- LuFe₂B₂ in I4/mmm: DFT (PBEsol) EPC constant λ for minority-spin electrons 0.65, electron–phonon transport coupling constant λtr for minority-spin carriers 0.61
- Ca2PdPt2 in Immm: DFT (r2SCAN) electron-phonon interaction constant λel-ph 0.25, relative contribution of the three lowest phonon branches to λ 40 %, SC transition temperature (Tc) 0.00 K, anisotropic Tc 0.00 K, electronic specific heat coefficient γ including electron-phonon enhancement 5.4 mJ/(K² mol of formula units), Fermi-level density of states g(EF) summed over spin 0.37 per eV per atom